| Formula | Space group | System | Method | Result |
|---|---|---|---|---|
| As1 Fe2 Ni1 Te2 (10-14) surface | P63/mmc, hexagonal | - | r²SCAN | Ead of O using r²SCAN 0.62 eV; OH adsorption energy (r2SCAN) 0.01 eV; atomic oxygen adsorption energy minus OH adsorption energy from the r²SCAN meta-GGA 0.61 eV |
| Ag2 Se1 Te2 | R-3m, rhombohedral | - | r²SCAN | Ead of O using r²SCAN 1.932 eV; OOH adsorption energy (r2SCAN) 4.17 eV; atomic oxygen adsorption energy minus OOH adsorption energy from the r²SCAN meta-GGA -2.23 eV |
| N1 Tc3 (0001) surface | P-6m2, hexagonal | - | r²SCAN | Ead of O using r²SCAN -0.27 eV; Ead of N using r²SCAN -0.44 eV; r2SCAN-calculated ΔΔE_ads(N − O) -0.18 eV |
| LaMnN2 | Pmmn | (110) surface, slab: large | r²SCAN | Ead of O using r²SCAN -1.296 eV |